Formula  Symmetry  Functional  Result
Ba<sub>2</sub>Pd  I4<sub>1</sub>/amd  DFT-r2SCAN  principal EFG component V<sub>zz</sub> at the Ba site 6.26 ×10²¹ V/m²; asymmetry parameter η of the Ba EFG tensor 0.97; unsigned quadrupole coupling constant (QCC) of Ba 35.7 MHz; frequency of the uppermost Ba NQR line 20.5 MHz; principal EFG component V<sub>zz</sub> at the Pd site 0.48 ×10²¹ V/m²; asymmetry parameter η of the Pd EFG tensor 0.00
YIr5Si2  Immm  DFT-r2SCAN  principal EFG component V<sub>zz</sub> at the Y site 4.88 ×10²¹ V/m²; asymmetry parameter η of the Y EFG tensor 0.39; principal EFG component V<sub>zz</sub> at the Si site 3.70 ×10²¹ V/m²; asymmetry parameter η of the Si EFG tensor 0.61
SrHf<sub>3</sub>N<sub>4</sub>  P6<sub>3</sub>/mmc  DFT-r2SCAN  principal EFG component V<sub>zz</sub> at the Sr site -15.6 ×10²¹ V/m²; asymmetry parameter η of the Sr EFG tensor 0.00; unsigned quadrupole coupling constant (QCC) of Sr 115 MHz; frequency of the uppermost Sr NQR line 19.2 MHz
Cu<sub>2</sub>Se  P42<sub>1</sub>2  DFT-r2SCAN  principal EFG component V<sub>zz</sub> at the Cu site -4.66 ×10²¹ V/m²; asymmetry parameter η of the Cu EFG tensor 0.65; unsigned quadrupole coupling constant (QCC) of Cu 24.8 MHz; frequency of the uppermost Cu NQR line 13.2 MHz; principal EFG component V<sub>zz</sub> at the Se site 2.45 ×10²¹ V/m²; asymmetry parameter η of the Se EFG tensor 0.00
Ca2IrCu3Ge4  P-4m2  DFT-r2SCAN  principal EFG component V<sub>zz</sub> at the Ca site -0.50 ×10²¹ V/m²; asymmetry parameter η of the Ca EFG tensor 0.28; unsigned quadrupole coupling constant (QCC) of Ca 0.488 MHz; frequency of the uppermost Ca NQR line 0.104 MHz
V<sub>4</sub>Ir<sub>5</sub>Ga  P4/mmm  DFT-r2SCAN  principal EFG component V<sub>zz</sub> at the Ga site -2.87 ×10²¹ V/m²; asymmetry parameter η of the Ga EFG tensor 0.00; unsigned quadrupole coupling constant (QCC) of Ga 11.9 MHz; frequency of the uppermost Ga NQR line 5.93 MHz
RhIrBi<sub>6</sub>  P-1  r2SCAN+rVV10  principal EFG component V<sub>zz</sub> at the Rh site -3.95 ×10²¹ V/m²
V2RuRh  C2/m  DFT-r2SCAN  principal EFG component V<sub>zz</sub> at the V site -0.61 ×10²¹ V/m²; asymmetry parameter η of the V EFG tensor 0.63; unsigned quadrupole coupling constant (QCC) of V 0.769 MHz; frequency of the uppermost V NQR line 0.158 MHz; principal EFG component V<sub>zz</sub> at the Ru site -1.71 ×10²¹ V/m²; asymmetry parameter η of the Ru EFG tensor 0.17
NiPdPtAl  I-4m2  DFT-r2SCAN  principal EFG component V<sub>zz</sub> at the Pd site -2.50 ×10²¹ V/m²
MgRh<sub>2</sub>Ir  Cmmm  DFT-r2SCAN  principal EFG component V<sub>zz</sub> at the Mg site 1.31 ×10²¹ V/m²; asymmetry parameter η of the Mg EFG tensor 0.39; unsigned quadrupole coupling constant (QCC) of Mg 6.29 MHz; frequency of the uppermost Mg NQR line 1.84 MHz; principal EFG component V<sub>zz</sub> at the Rh site 2.10 ×10²¹ V/m²
Ni<sub>3</sub>Mn<sub>2</sub>Ti(PO<sub>4</sub>)<sub>6</sub>  P1  r2SCAN+U  principal EFG component V<sub>zz</sub> at the Ti site 2.53 ×10²¹ V/m²; asymmetry parameter η of the Ti EFG tensor 0.96; unsigned quadrupole coupling constant (QCC) of Ti 15.1 MHz; frequency of the uppermost Ti NQR line 2.92 MHz
Mg6VH16  Fm-3m  DFT-r2SCAN  principal EFG component V<sub>zz</sub> at the Mg site 1.30 ×10²¹ V/m²; asymmetry parameter η of the Mg EFG tensor 0.22; unsigned quadrupole coupling constant (QCC) of Mg 6.24 MHz; frequency of the uppermost Mg NQR line 1.85 MHz; principal EFG component V<sub>zz</sub> at the V site 0.07 ×10²¹ V/m²; asymmetry parameter η of the V EFG tensor 0.00